Calculated properties

## Y₄Si₇ in Pmm2, no. 25
r2SCAN results
energy above hull: 81 meV/atom
cohesive energy: 5.09 eV/atom
states at Fermi level: 0.39 per eV per atom
unenhanced Sommerfeld coefficient: 10.0 mJ/(mol K²)
density: 4.15 g/cm³